Task: estimate the DFT (r2SCAN) result for the interface between ScAl3 and N-terminated diamond(001).
Answer: interface energy 1.71 J/m²

Q: What does DFT (r2SCAN) give for TiPdGe on 6H-SiC(0001)?
A: The interface energy is 1.26 J/m².